Calculated properties

crystal; symmetry; theory; mean distance from the Ru site to its 4 nearest neighbours [Å]
TaNb3Ru2Si4; No. 8; DFT (r2SCAN); 2.332